First-principles data

Calculations on Mg2InN in #166 with r2SCAN meta-GGA yield an enthalpy of formation of -0.57 eV per atom.
With SevenNet-0 (machine-learned potential), we obtain for LuTaP2 in P63/mmc an enthalpy of formation of -1.04 eV per atom.
With r2SCAN meta-GGA, we obtain for Ba3Rh2O7 in I4/mmm an avg. Bader vol. (Ba) of 21.9 Å3, an avg. Bader vol. (Rh) of 10.6 Å3 and an avg. Bader vol. (O) of 12.1 Å3.
With r2SCAN+SOC, we obtain for the Si_P defect in In4N2PAs in #156 (1-in-4 replacement) a DOS near EF (about ±0.4 eV) of 0.134 states/eV per atom.